wurtzite cadmium selenide by GW (G₀W₀@PBE) => computed E_g 1.22 eV [lab value: band gap = 1.7 eV (300 K)]